compound & space group & case & functional & result \\
\hline
Zn3Mg3La2Ge3 & P-62m, #189 & - & r²SCAN & volume 21 A^3/atom \\
Pd2NiSe4 & C2/m, #12 & - & r²SCAN & unscreened Drude plasma energy 3.95 eV; smallest principal value of unscreened ħω_p 3.40 eV; lowest plasmon frequency 19.98 eV; Q_LSP (−ε′/ε″) at 633 nm 0.80; absorptance averaged over the solar spectrum in the opaque limit 30 %; fraction of daylight transmitted by a 10-nm-thick film 31 % \\
Bi2AlSc6 & P-62m, #189 & - & r²SCAN & Bader partial charge averaged over Sc sites 1.21 e; Bader partial charge averaged over Al sites -2.90 e; Bader partial charge averaged over Bi sites -2.18 e \\
ZnAlON & Pca21 & at 300 K & r²SCAN & κ-weighted median phonon group velocity for transport along the most conductive direction 2.7 km s⁻¹; median relaxation time of heat-carrying phonons along the highest-κ direction 9.7 ps \\